r2SCAN shifted to the HSE06 gap predicts that NaGe2O2(AsO4) (C2/c) has a threshold energy for direct absorption of 1 per micrometer of 4.72 eV, a theoretical absorption threshold measured from the band-gap energy of 0.10 eV, a threshold energy for direct absorption of 10 per micrometer of 4.95 eV, an α_dir(589 nm) of 0.00 per μm and an ideal solar cell efficiency for a 0.5 μm thick absorber with direct absorption only of 0.0 %.
r2SCAN shifted to the HSE06 gap gives AgZnIrF6 (P-31c) a threshold energy for direct absorption of 1 per micrometer of 4.29 eV, a theoretical absorption threshold measured from the band-gap energy of 0.73 eV, a threshold energy for direct absorption of 10 per micrometer of 5.20 eV, an α_dir(589 nm) of 0.00 per μm and an ideal solar cell efficiency for a 0.5 μm thick absorber with direct absorption only of 0.0 %.
r2SCAN+rVV10 shifted to the HSE06 gap gives C10H18MnN2O8 (P21/c) a threshold energy for direct absorption of 1 per micrometer of 3.97 eV, a theoretical absorption threshold measured from the band-gap energy of 0.01 eV, a threshold energy for direct absorption of 10 per micrometer of 5.12 eV, an α_dir(589 nm) of 0.00 per μm and an ideal solar cell efficiency for a 0.5 μm thick absorber with direct absorption only of 0.0 %.
r2SCAN+U shifted to the HSE06 gap gives NiCoP4O12 (C2/c) a threshold energy for direct absorption of 1 per micrometer of 5.98 eV, a theoretical absorption threshold measured from the band-gap energy of 0.93 eV, an α_dir(589 nm) of 0.00 per μm and an ideal solar cell efficiency for a 0.5 μm thick absorber with direct absorption only of 0.0 %.
r2SCAN shifted to the HSE06 gap predicts that SrNpO3 (Imma) has a threshold energy for direct absorption of 1 per micrometer of 3.59 eV, a theoretical absorption threshold measured from the band-gap energy of 0.14 eV, a threshold energy for direct absorption of 10 per micrometer of 3.92 eV, an α_dir(589 nm) of 0.00 per μm and an ideal solar cell efficiency for a 0.5 μm thick absorber with direct absorption only of 0.9 %.
r2SCAN shifted to the HSE06 gap gives LiSr4Si4N8F (P4nc) a threshold energy for direct absorption of 1 per micrometer of 4.24 eV, a theoretical absorption threshold measured from the band-gap energy of 0.71 eV, a threshold energy for direct absorption of 10 per micrometer of 5.28 eV, an α_dir(589 nm) of 0.00 per μm and an ideal solar cell efficiency for a 0.5 μm thick absorber with direct absorption only of 0.1 %.
r2SCAN shifted to the HSE06 gap gives Sr3Al2N4 (C2/c) a threshold energy for direct absorption of 1 per micrometer of 3.39 eV, a theoretical absorption threshold measured from the band-gap energy of 0.22 eV, a threshold energy for direct absorption of 10 per micrometer of 3.91 eV, an α_dir(589 nm) of 0.00 per μm and an ideal solar cell efficiency for a 0.5 μm thick absorber with direct absorption only of 1.8 %.
r2SCAN+rVV10 shifted to the HSE06 gap predicts that Cs2Cu2MgBr6 (C2/m) has a threshold energy for direct absorption of 1 per micrometer of 2.87 eV, a theoretical absorption threshold measured from the band-gap energy of 0.09 eV, a threshold energy for direct absorption of 10 per micrometer of 4.68 eV, an α_dir(589 nm) of 0.00 per μm and an ideal solar cell efficiency for a 0.5 μm thick absorber with direct absorption only of 5.7 %.
r2SCAN+rVV10 shifted to the HSE06 gap predicts that RbNaSiS3 (P-1) has a threshold energy for direct absorption of 1 per micrometer of 4.37 eV, a theoretical absorption threshold measured from the band-gap energy of 0.21 eV, a threshold energy for direct absorption of 10 per micrometer of 5.05 eV, an α_dir(589 nm) of 0.00 per μm and an ideal solar cell efficiency for a 0.5 μm thick absorber with direct absorption only of 0.0 %.
r2SCAN shifted to the HSE06 gap gives Fr2Pb2Ge2O7 (P-3m1) a threshold energy for direct absorption of 1 per micrometer of 4.52 eV, a theoretical absorption threshold measured from the band-gap energy of 0.10 eV, a threshold energy for direct absorption of 10 per micrometer of 4.61 eV, an α_dir(589 nm) of 0.00 per μm and an ideal solar cell efficiency for a 0.5 μm thick absorber with direct absorption only of 0.0 %.
r2SCAN shifted to the HSE06 gap predicts that Gd2S3-type Sc2O3 (Pnma) has a threshold energy for direct absorption of 1 per micrometer of 4.68 eV, a theoretical absorption threshold measured from the band-gap energy of 0.71 eV, a threshold energy for direct absorption of 10 per micrometer of 5.24 eV, an α_dir(589 nm) of 0.00 per μm and an ideal solar cell efficiency for a 0.5 μm thick absorber with direct absorption only of 0.0 %.
r2SCAN shifted to the HSE06 gap predicts that RbPO3 (Cmcm) has a threshold energy for direct absorption of 1 per micrometer of 7.10 eV, a theoretical absorption threshold measured from the band-gap energy of 0.74 eV, a threshold energy for direct absorption of 10 per micrometer of 8.74 eV, an α_dir(589 nm) of 0.00 per μm and an ideal solar cell efficiency for a 0.5 μm thick absorber with direct absorption only of 0.0 %.
r2SCAN+rVV10 shifted to the HSE06 gap gives C14H12CdN8S2 (P-1) a threshold energy for direct absorption of 1 per micrometer of 3.23 eV, a theoretical absorption threshold measured from the band-gap energy of 0.22 eV, a threshold energy for direct absorption of 10 per micrometer of 3.61 eV, an α_dir(589 nm) of 0.00 per μm and an ideal solar cell efficiency for a 0.5 μm thick absorber with direct absorption only of 1.7 %.
r2SCAN shifted to the HSE06 gap gives Gd2S3-type Y2O3 a threshold energy for direct absorption of 1 per micrometer of 4.98 eV, a theoretical absorption threshold measured from the band-gap energy of 0.70 eV, a threshold energy for direct absorption of 10 per micrometer of 5.73 eV, an α_dir(589 nm) of 0.00 per μm and an ideal solar cell efficiency for a 0.5 μm thick absorber with direct absorption only of 0.0 %.
r2SCAN shifted to the HSE06 gap predicts that zhangpeishanite (BaClF) has a threshold energy for direct absorption of 1 per micrometer of 7.56 eV, a theoretical absorption threshold measured from the band-gap energy of 0.73 eV, a threshold energy for direct absorption of 10 per micrometer of 8.16 eV, an α_dir(589 nm) of 0.00 per μm and an ideal solar cell efficiency for a 0.5 μm thick absorber with direct absorption only of 0.0 %.
r2SCAN shifted to the HSE06 gap predicts that Na2TlBO3 (Pmmn) has a threshold energy for direct absorption of 1 per micrometer of 3.71 eV, a theoretical absorption threshold measured from the band-gap energy of 0.01 eV, a threshold energy for direct absorption of 10 per micrometer of 4.10 eV, an α_dir(589 nm) of 0.00 per μm and an ideal solar cell efficiency for a 0.5 μm thick absorber with direct absorption only of 0.5 %.